Simulation summary

Q: What does optB88-vdW give for Ag1 Au4 Sn3 (space group Pmm2, No. 25) (remark: doubtful: it relaxed to a cell whose proportions differ from the given one's by over 8%)?
A: The density of states N(E) averaged over approximately E_F ± 0.2 eV is 0.379 states/eV per atom.

Task: estimate the DFT (LDA) result for Co1 Ir6 Ru1 (space group P4/mmm, No. 123) (pressure: 10 GPa).
Answer: density of states N(E) averaged over approximately E_F ± 0.2 eV 1.098 states/eV per atom